Computed values

Compound, Space group, Functional, Volume per atom [Å^3/atom]
InFeMgO4, Imma, r²SCAN+U, 11.6